At the SevenNet-0+D3(BJ) (machine-learned potential) level, cubic lanthanum oxide fluoride (F-43m, No. 216) shows a cell volume of 187.7 Å³ and a number of atoms in the cell of 12. At the HSE06 hybrid DFT level, orthorhombic TiV2C (Cmcm, No. 63) shows a volume of the unit cell of 180.4 Å³, a number of formula units Z of 4 and a volume per atom of 11.28 Å³. At the HSE03 level, MgHfAg4 (Cmmm) shows a unit-cell volume (Z = 2) of 219.4 Å³ and a volume per atom of 18.28 Å³. According to DFT (PBEsol), orthorhombic WNbPt2 (Cmmm, No. 65) has a unit cell volume of 123.4 Å³ and a number of atoms in the cell of 8. At the HSE06 hybrid DFT level, cubic Co3Al (Fm-3m, No. 225) (remark: doubtful) shows a cell volume V (16 atoms) of 191.2 Å³. According to DFT (PBE), beta-Mn2V2O7 (C2/m) (remark: not the ground state) has a conventional cell volume (22 atoms) of 277.5 Å³. According to r2SCAN+rVV10, orthorhombic La2Ni2Ga3Al (Amm2, No. 38) has a unit-cell volume of 315.8 Å³ and a number of formula units Z of 2. At the EAM (force field) level, PtPdCo2 (Cmmm) shows a unit cell volume of 103.6 Å³ and a number of atoms in the cell of 8.